[r²SCAN] Y6TaO12 (yttrium tantalum oxide) (R-3): volume at 300 K = 13.69 Å³/atom, density at 300 K = 5.79 g/cm³, static bulk modulus = 162 GPa